DFT results

According to r2SCAN+rVV10, the Cr(110)/ZrO2(001) (baddeleyite structure) interface has an equilibrium interfacial distance d0 of 1.48 Å.